DFT (PBEsol) run on Ca [Im-3m] finished: theoretical E_g = 0.0 eV [measured: Ca (fcc, Fm-3m): band gap = 0 eV (a metal, no gap)]
DFT (r2SCAN) run on La3Au4In2 [C2/m] finished: ħω_p (intraband, unscreened) = 3.46 eV, minimum Drude plasma frequency over polarization directions = 3.04 eV, lowest-energy plasmon = 11.87 eV, −ε_1/ε_2 at 633 nm = 0.37, solar absorptivity of the opaque material = 40 %, visible light transmission (VLT) through a 10 nm film = 33 %
DFT (r2SCAN) run on LaCoPO [P4/nmm] finished: bulk modulus K = 108 GPa
DFT (r2SCAN) run on Cu4(NH3)(CN2)2 [P6_3mc] finished: average Cu vibrational frequency ω_av = 145 cm⁻¹, average C vibrational frequency ω_av = 833 cm⁻¹, average N vibrational frequency ω_av = 595 cm⁻¹, average H vibrational frequency ω_av = 1725 cm⁻¹
r2SCAN with HSE06 band edges run on InGaO3 II, oxygen vacancy, Wyckoff position 4f (1/3, 2/3, 0.09), most favorable growth conditions for the defect finished: charge-state +2 formation energy (E_F at the VB maximum) = -4.44 eV
DFT (r2SCAN) run on In3HfF7 [Cm] finished: hull distance = 56 meV/atom, cohesive energy of the solid = 4.61 eV atom⁻¹, volumetric mass density = 4.97 g/cc, formation energy per atom including spin-orbit coupling = -2.816 eV atom⁻¹
r2SCAN+rVV10 run on NaMn(SCN)3·3H2O [P-3] finished: VB1–VB2 splitting in the spin channel of the VBM = 0.00 eV
r2SCAN+U run on Ag3Ni3PtO8 [C2/m] finished: d ln μ/d ln V of the magnetic moment μ = 1.15, B = 115 GPa